Computed values

TlBaPSe4 [P2_1/m] / r2SCAN+rVV10 / average QTAIM atomic volume of Tl 31.7 Å^3 / average QTAIM atomic volume of Ba 27.0 Å^3 / average QTAIM atomic volume of P 14.5 Å^3 / average QTAIM atomic volume of Se 33.5 Å^3
Y2Pd4AlGe3 [P-4m2] / r2SCAN / average QTAIM atomic volume of Y 15.9 Å^3 / average QTAIM atomic volume of Pd 21.9 Å^3 / average QTAIM atomic volume of Al 8.5 Å^3 / average QTAIM atomic volume of Ge 17.9 Å^3
BaZnMoF7 [P21/c] / r2SCAN+U / average QTAIM atomic volume of Ba 23.8 Å^3 / average QTAIM atomic volume of Zn 8.5 Å^3 / average QTAIM atomic volume of Mo 12.5 Å^3 / average QTAIM atomic volume of F 13.4 Å^3
Tl2PaI4Br2 [C2/m] / r2SCAN+rVV10 / average QTAIM atomic volume of Tl 35.3 Å^3 / average QTAIM atomic volume of Pa 21.5 Å^3 / average QTAIM atomic volume of I 47.0 Å^3 / average QTAIM atomic volume of Br 39.1 Å^3
cesium tetragermanate [P6_3/m] / r2SCAN / average QTAIM atomic volume of Cs 31.3 Å^3 / average QTAIM atomic volume of Ge 7.4 Å^3 / average QTAIM atomic volume of O 14.7 Å^3
MAX-phase V2GeC / r2SCAN / average QTAIM atomic volume of V 8.9 Å^3 / average QTAIM atomic volume of Ge 18.2 Å^3 / average QTAIM atomic volume of C 10.8 Å^3
RbMnUS3 [Cmcm] / r2SCAN+rVV10 / average QTAIM atomic volume of Rb 27.5 Å^3 / average QTAIM atomic volume of Mn 13.2 Å^3 / average QTAIM atomic volume of U 20.3 Å^3 / average QTAIM atomic volume of S 31.3 Å^3
Ti5CrGa2 [P-4m2] / r2SCAN / average QTAIM atomic volume of Ti 13.1 Å^3 / average QTAIM atomic volume of Cr 16.9 Å^3 / average QTAIM atomic volume of Ga 22.1 Å^3
Na2SrPuF8 [I-4m2] / r2SCAN+U / average QTAIM atomic volume of Na 8.4 Å^3 / average QTAIM atomic volume of Sr 15.9 Å^3 / average QTAIM atomic volume of Pu 15.3 Å^3 / average QTAIM atomic volume of F 15.2 Å^3
ScAg2Sn [Pmmn] / r2SCAN / average QTAIM atomic volume of Sc 12.4 Å^3 / average QTAIM atomic volume of Ag 21.3 Å^3 / average QTAIM atomic volume of Sn 25.7 Å^3
La2RuGe2 [C2/m] / r2SCAN / average QTAIM atomic volume of La 24.6 Å^3 / average QTAIM atomic volume of Ru 21.5 Å^3 / average QTAIM atomic volume of Ge 24.2 Å^3
MoZn6 [Fm-3m] / r2SCAN / average QTAIM atomic volume of Mo 17.0 Å^3 / average QTAIM atomic volume of Zn 15.6 Å^3
Y4Co3In16 [P4/mmm] / r2SCAN / average QTAIM atomic volume of Y 17.2 Å^3 / average QTAIM atomic volume of Co 15.8 Å^3 / average QTAIM atomic volume of In 24.8 Å^3
Cu3SiO4 [I-42m] / r2SCAN / average QTAIM atomic volume of Cu 11.8 Å^3 / average QTAIM atomic volume of Si 2.8 Å^3 / average QTAIM atomic volume of O 12.4 Å^3
HgCdCl2 [R-3m] / r2SCAN+rVV10 / average QTAIM atomic volume of Hg 39.8 Å^3 / average QTAIM atomic volume of Cd 15.5 Å^3 / average QTAIM atomic volume of Cl 27.7 Å^3
Y3Pd3Zn [Cmcm] / r2SCAN / average QTAIM atomic volume of Y 16.5 Å^3 / average QTAIM atomic volume of Pd 27.2 Å^3 / average QTAIM atomic volume of Zn 18.3 Å^3
hexagonal nickel selenide / r2SCAN / average QTAIM atomic volume of Ni 10.9 Å^3 / average QTAIM atomic volume of Se 21.4 Å^3
Y2AlSi [Amm2] / r2SCAN / average QTAIM atomic volume of Y 17.9 Å^3 / average QTAIM atomic volume of Al 24.3 Å^3 / average QTAIM atomic volume of Si 33.7 Å^3
BaAgAuSe2 [Cmme] / r2SCAN+rVV10 / average QTAIM atomic volume of Ag 19.2 Å^3 / average QTAIM atomic volume of Ba 26.6 Å^3 / average QTAIM atomic volume of Au 23.5 Å^3 / average QTAIM atomic volume of Se 28.1 Å^3
ScPd4Au4 [I4/mmm] / r2SCAN / average QTAIM atomic volume of Sc 9.8 Å^3 / average QTAIM atomic volume of Pd 16.1 Å^3 / average QTAIM atomic volume of Au 18.3 Å^3
TiNi5Ga2 [I4/mmm] / r2SCAN / average QTAIM atomic volume of Ti 9.1 Å^3 / average QTAIM atomic volume of Ni 12.2 Å^3 / average QTAIM atomic volume of Ga 11.6 Å^3
Na3InPa2Te6 [C2/m] / r2SCAN+rVV10 / average QTAIM atomic volume of Na 10.4 Å^3 / average QTAIM atomic volume of In 28.3 Å^3 / average QTAIM atomic volume of Pa 23.9 Å^3 / average QTAIM atomic volume of Te 48.0 Å^3
Rb2CaCdBr6 [P2_1/c] / r2SCAN+rVV10 / average QTAIM atomic volume of Rb 28.8 Å^3 / average QTAIM atomic volume of Ca 13.6 Å^3 / average QTAIM atomic volume of Cd 16.8 Å^3 / average QTAIM atomic volume of Br 40.0 Å^3
Ca2Ni3IrSn4 [P-4m2] / r2SCAN / average QTAIM atomic volume of Ca 14.2 Å^3 / average QTAIM atomic volume of Ni 17.6 Å^3 / average QTAIM atomic volume of Ir 25.6 Å^3 / average QTAIM atomic volume of Sn 23.3 Å^3
Ba2Ga3Al5 [Ibam] / r2SCAN / average QTAIM atomic volume of Ba 26.2 Å^3 / average QTAIM atomic volume of Ga 28.6 Å^3 / average QTAIM atomic volume of Al 18.1 Å^3
Tl2PbTe2 [R-3m] / r2SCAN+rVV10 / average QTAIM atomic volume of Tl 31.1 Å^3 / average QTAIM atomic volume of Pb 27.8 Å^3 / average QTAIM atomic volume of Te 40.9 Å^3
MnPt8Al2 [C2/m] / r2SCAN / average QTAIM atomic volume of Mn 10.0 Å^3 / average QTAIM atomic volume of Pt 18.1 Å^3 / average QTAIM atomic volume of Al 4.7 Å^3
Y4Ni2GaGe4 [C2/m] / r2SCAN / average QTAIM atomic volume of Y 15.8 Å^3 / average QTAIM atomic volume of Ni 15.9 Å^3 / average QTAIM atomic volume of Ga 25.5 Å^3 / average QTAIM atomic volume of Ge 23.1 Å^3
AgBiO3 [Cmmm] / r2SCAN / average QTAIM atomic volume of Ag 17.6 Å^3 / average QTAIM atomic volume of Bi 15.9 Å^3 / average QTAIM atomic volume of O 13.6 Å^3
MgNi5As2 [Immm] / r2SCAN / average QTAIM atomic volume of Mg 6.2 Å^3 / average QTAIM atomic volume of Ni 12.9 Å^3 / average QTAIM atomic volume of As 17.4 Å^3
CsGdMnO3 [Cmcm] / r2SCAN+U / average QTAIM atomic volume of Cs 35.8 Å^3 / average QTAIM atomic volume of Gd 15.1 Å^3 / average QTAIM atomic volume of Mn 12.4 Å^3 / average QTAIM atomic volume of O 17.7 Å^3
Ba3In2Sb4 [C2/m] / r2SCAN+rVV10 / average QTAIM atomic volume of Ba 30.2 Å^3 / average QTAIM atomic volume of In 26.6 Å^3 / average QTAIM atomic volume of Sb 45.8 Å^3